SrMg$_{5}$ intermetallic (P6/mmm, No. 191) | HSE06 hybrid DFT | conventional cell volume 168.6 Å³ | number of atoms in the cell 6
scheelite-type Mo$_{2}$CeNaO$_{8}$ (I$\bar{4}$, No. 82) | r2SCAN+U | unit cell volume 325.4 Å³ | number of formula units Z 2
SmCr6Pb4 (Amm2) | DFT (PBE) | volume of the unit cell 476.1 Å³ | number of atoms in the cell 22
europium cobalt silicide EuCo$_{2}$Si$_{2}$ (I4/mmm, No. 139) | DFT (PBEsol) | unit cell volume (10 atoms) 147.8 Å³ | volume per atom 14.78 Å³
ZnAg$_{2}$GeS$_{2}$Se$_{2}$ (Fmm2, No. 42) | HSE06 hybrid DFT | cell volume 747.5 Å³ | number of atoms in the cell 32
rutile TiO$_{2}$ | DFT (PBEsol) | unit cell volume 62.11 Å³ | number of formula units Z 2 | volume per atom 10.35 Å³
GeTe2 (I4/mcm) | r2SCAN meta-GGA | volume of the conventional unit cell 340.1 Å³ | number of formula units Z 4
TiMo intermetallic (Pmmn, No. 59) | DFT (PBEsol) | cell volume (8 atoms) 125.4 Å³
Sn4SSeTe2 (R-3m) | HSE06 hybrid DFT | conventional cell volume (hexagonal axes, 24 atoms) 690.5 Å³
bismuth barium niobium oxide BiBa$_{2}$NbO$_{6}$ (P4/mmm, No. 123) | DFT (PBE) | volume of the unit cell 161.9 Å³ | number of formula units Z 1 | volume per atom 16.19 Å³
In15RhO24 (C2) | HSE06 hybrid DFT | conventional cell volume (Z = 2) 1030 Å³
BaAl$_{2}$ intermetallic (Fd$\bar{3}$m, No. 227) | DFT (PBE) | cell volume 622.1 Å³ | number of formula units Z 8 | volume per atom 25.92 Å³